Computed values

At the HSE06 level, Ca3WO6 in #14 (temperature: 300) shows a lattice thermal conductivity in its best direction at 300 K by the Boltzmann equation in HSE06 of 2.45 W/(m K), a mean lattice thermal conductivity with one isotope of each element at 300 K by the Boltzmann equation in HSE06 of 2.32 W/(m K), a share of the heat-carrying phonons' scattering that is by four-phonon collisions at 300 K by the Boltzmann equation in HSE06 of 20.6 %, a free path beyond which half of the heat is carried at 300 K by the Boltzmann equation in HSE06 of 15.1 nm, a lattice thermal conductivity along a at 300 K by the Boltzmann equation in HSE06 of 2.22 W/(m K) and a lattice thermal conductivity along b at 300 K by the Boltzmann equation in HSE06 of 2.29 W/(m K).
At the HSE06 level, Cu2HgSnTe3Se in #8 (temperature: 300) (remark: k-mesh untested) shows a lattice thermal conductivity in its best direction at 300 K by the Boltzmann equation in HSE06 of 2.44 W/(m K), a mean lattice thermal conductivity with one isotope of each element at 300 K by the Boltzmann equation in HSE06 of 2.17 W/(m K), a lattice thermal conductivity along a at 300 K by the Boltzmann equation in HSE06 of 2.43 W/(m K), a lattice thermal conductivity along b at 300 K by the Boltzmann equation in HSE06 of 2.15 W/(m K) and a lattice thermal conductivity along c at 300 K by the Boltzmann equation in HSE06 of 2.15 W/(m K).